DFT results

1. MgCo6P4 (space group P-6m2): DFT (r2SCAN) max. phonon frequency 462 cm-1, average phonon wavenumber 274 cm-1, Debye temperature from the mean phonon frequency 525 K, widest gap in the phonon density of states 9 cm-1, ZPVE 50.9 meV/atom, isochoric specific heat capacity (298 K) 0.468 J/(g K)
2. Nb4AuC2Sb (space group P-6m2): DFT (r2SCAN) ρλ product along the least favorable axis 44.9 ×10⁻¹⁶ Ω m²
3. Rb3VOSe3 (space group Pnma): G₀W₀@r2SCAN (with r2SCAN's spin-orbit coupling added) calculated direct bandgap Eg,dir (G0W0 with SOC) 3.36 eV, calculated energy difference between the lowest direct and fundamental quasiparticle gaps (G₀W₀ including spin–orbit coupling) 0.06 eV
4. TaSiTe (space group P4/nmm), (001) surface: DFT (r2SCAN) WF 4.29 eV
5. Ni5PdCu2 (space group I4/mmm): WC total magnetic moment per atom 0.36 μB/atom
6. Ag5CrCl8 (space group Cmmm): hybrid DFT (HSE06) maximum absolute local magnetic moment on Cr (atomic-sphere integration) 2.79 Bohr magnetons
7. Sc2Rh6B (space group Fm-3m): isotropic Eliashberg theory in r2SCAN isotropic Migdal–Eliashberg critical temperature 0.0 K
8. Rb3SbTe4 (space group Pnma), (210)-oriented surface: r2SCAN+rVV10 (remark: perhaps lowered by a distortion) surface energy σ 0.27 J/m2
9. LaNiO2(O2) (space group P-1), temp. 600 K: r2SCAN+U wavenumber below which modes carry 50% of the heat in a polycrystal with 100 nm grains 85 cm-1, wavenumber below which modes carry 90% of the heat in a polycrystal with 100 nm grains 309 cm-1
10. SrP3 (space group C2/m): DFT (r2SCAN) B/G 1.73, longitudinal sound velocity 5.21 km/s, transverse speed of sound 2.98 km/s, average acoustic velocity 3.31 km/s, θD 349 K, theoretical minimum κL 0.78 W m⁻¹ K⁻¹
11. Ni2ScGeO6 (space group P1): r2SCAN+U maximum spin moment within an atomic sphere 1.63 Bohr magnetons
12. NdZnAsO (space group P4/nmm): DFT (r2SCAN) density-of-states mass of conduction electrons 0.32 m₀, effective density of states for electrons at T = 300 K 4.5e+18 cm^-3, gap to the next-higher conduction band 0.30 eV, valence-band hole effective mass 0.44 m₀, mh* (DOS) 2.0 m₀, effective density of states at the valence band edge at 300 K 7.2e+19 cm^-3